When SrTeCl6 in R-3 is calculated with r²SCAN+rVV10, the cell volume V (hexagonal axes) is 687.4 Å³, the number of formula units Z is 3 and the volume per atom is 28.64 Å³.
We ran MACE-MPA-0 (machine-learned potential) on Ni2Fe3 in Pmna and found that its cell volume V is 116.8 Å³ and its number of atoms in the cell is 10.
When Ca2Pt8P in Amm2 is calculated with DFT (r2SCAN), the unit cell volume is 396.0 Å³, the number of formula units Z is 2 and the volume per atom is 18.00 Å³.
When ZnAuCe in Pnma is calculated with DFT (r2SCAN), the unit cell volume is 263.3 Å³ and the number of formula units Z is 4.